1. beta-trisilicon tetranitride, phosphorus–vacancy complex (P_Si–Va_Si): HSE06 (remark: the host may rearrange around P_Si–v_Si(0); P_Si–v_Si can rearrange into a lower defect; v_Si can rearrange into a lower defect) E_bind (positive means attraction) for neutral defects 5.08 eV
2. wurtzite AlN (P63mc), B on Al's site next to a vacancy of N: HSE06 (remark: B_Al–v_N(-3) can rearrange into a lower defect; B_Al–v_N can rearrange into a lower defect) E_bind (positive means attraction) for Fermi energy at the conduction band edge 0.69 eV
3. baddeleyite (zirconium oxide), silicon–hydrogen complex (Si_Zr–H_i): HSE06 (remark: a level of Si_Zr–H_i may be missing) E_bind (positive means attraction) for Fermi level at the host's own trapped hole's level 0.17 eV, E_bind (positive means attraction) for Fermi energy at mid-gap 0.76 eV, E_bind (positive means attraction) for neutral defects 1.07 eV
4. hafnium zirconate (HfZrO4) (Pc, no. 7), yttrium–vacancy complex (Y_Hf–Va_O), long-range-ordered alloy: HSE06 E_bind (positive means attraction) for Fermi energy at mid-gap 0.66 eV, E_bind (positive means attraction) for Fermi energy at the conduction band edge -0.16 eV, E_bind (positive means attraction) for neutral defects 3.77 eV
5. alpha-aluminium oxide (R-3c, no. 167), calcium–nitrogen complex (Ca_Al–N_O): HSE06 (remark: Ca_Al–N_O(+5) may not be converged; N_O(+4) may not be converged) E_bind (positive means attraction) for Fermi energy at the valence band edge 1.98 eV
6. monoclinic HfO2 (P21/c), Al on Hf's site next to Sc on Hf's site: HSE06 (remark: the host may rearrange around Al_Hf–Sc_Hf(0)) E_bind (positive means attraction) for (Al_Hf-Sc_Hf) (q = 0) from Al_Hf (q = 0) + Sc_Hf (q = 0) 1.64 eV
7. h-BN (P63/mmc), C on B's site next to Mg on B's site: r2SCAN E_bind (positive means attraction) for (C_B-Mg_B) (q = +1) from C_B (q = +1) + Mg_B (q = 0) 0.99 eV, E_bind (positive means attraction) for (C_B-Mg_B) (q = 0) from C_B (q = +1) + Mg_B (q = -1) 1.78 eV
8. c-indium sesquioxide, aluminum–molybdenum complex (Al_In–Mo_In): HSE06 E_bind (positive means attraction) for (Al_In-Mo_In) (q = +3) from Al_In (q = 0) + Mo_In (q = +3) 0.17 eV, E_bind (positive means attraction) for (Al_In-Mo_In) (q = +2) from Al_In (q = 0) + Mo_In (q = +2) 0.10 eV, E_bind (positive means attraction) for (Al_In-Mo_In) (q = +1) from Al_In (q = 0) + Mo_In (q = +1) -0.01 eV
9. beta-gallia, fluorine–oxygen complex (F_O–O_i): PBE0 (remark: the host may rearrange around F_O–O_i(+1)) E_bind (positive means attraction) for (F_O-O_i) (q = +1) from F_O (q = +1) + O_i (q = 0) 0.19 eV
10. indium gallium zinc oxide (InGaZnO4) (P2/m, no. 10), lithium–hydrogen complex (Li_Zn–H_i), long-range-ordered alloy: HSE06 E_bind (positive means attraction) for (Li_Zn-H_i) (q = +1) from Li_Zn (q = 0) + H_i (q = +1) 0.46 eV, E_bind (positive means attraction) for (Li_Zn-H_i) (q = 0) from Li_Zn (q = -1) + H_i (q = +1) 0.91 eV
11. cubic scandium(III) oxide (Ia-3, no. 206), magnesium–zirconium complex (Mg_Sc–Zr_Sc): HSE06 E_bind (positive means attraction) for (Mg_Sc-Zr_Sc) (q = +1) from Mg_Sc (q = 0) + Zr_Sc (q = +1) 0.10 eV, E_bind (positive means attraction) for (Mg_Sc-Zr_Sc) (q = 0) from Mg_Sc (q = -1) + Zr_Sc (q = +1) 0.33 eV, E_bind (positive means attraction) for (Mg_Sc-Zr_Sc) (q = -2) from Mg_Sc (q = -1) + Zr_Sc (q = -1) -0.09 eV
12. 4H-carborundum (P6_3mc, no. 186), oxygen–nitrogen complex (O_C–N_i): HSE06 (remark: O_C–N_i(+1) can rearrange into a lower defect; O_C–N_i can rearrange into a lower defect; N_i can rearrange into a lower defect) E_bind (positive means attraction) for (O_C-N_i) (q = +1) from O_C (q = +2) + N_i (q = -1) 2.95 eV
13. diamond cubic Si (Fd-3m), Se on Si's site next to Zn on Si's site: HSE06 E_bind (positive means attraction) for Fermi energy at the valence band edge 1.61 eV, E_bind (positive means attraction) for Fermi energy at mid-gap 2.42 eV, E_bind (positive means attraction) for Fermi energy at the conduction band edge 1.66 eV, E_bind (positive means attraction) for neutral defects 3.01 eV
14. alpha-quartz SiO2 (P3221), Al on Si's site next to C on Si's site: PBE0 E_bind (positive means attraction) for (Al_Si-C_Si) (q = +1) from Al_Si (q = 0) + C_Si (q = +1) 0.80 eV, E_bind (positive means attraction) for (Al_Si-C_Si) (q = 0) from Al_Si (q = 0) + C_Si (q = 0) 1.16 eV, E_bind (positive means attraction) for (Al_Si-C_Si) (q = -1) from Al_Si (q = -1) + C_Si (q = 0) 0.43 eV
15. ZB indium monophosphide, nitrogen–silicon complex (N_P–Si_In): HSE06 E_bind (positive means attraction) for Fermi energy at the valence band edge -0.02 eV, E_bind (positive means attraction) for Fermi energy at mid-gap -0.02 eV, E_bind (positive means attraction) for Fermi energy at the conduction band edge -0.02 eV, E_bind (positive means attraction) for neutral defects -0.02 eV
16. cubic Y2O3 (Ia-3), N on O's site next to Si on Y's site: HSE06 E_bind (positive means attraction) for (N_O-Si_Y) (q = +4) from N_O (q = +3) + Si_Y (q = +1) 1.73 eV, E_bind (positive means attraction) for (N_O-Si_Y) (q = +3) from N_O (q = +2) + Si_Y (q = +1) 1.28 eV, E_bind (positive means attraction) for (N_O-Si_Y) (q = +2) from N_O (q = +1) + Si_Y (q = +1) 1.38 eV, E_bind (positive means attraction) for (N_O-Si_Y) (q = +1) from N_O (q = 0) + Si_Y (q = +1) 0.83 eV, E_bind (positive means attraction) for (N_O-Si_Y) (q = 0) from N_O (q = -1) + Si_Y (q = +1) 0.94 eV, E_bind (positive means attraction) for (N_O-Si_Y) (q = -2) from N_O (q = -1) + Si_Y (q = -1) 0.52 eV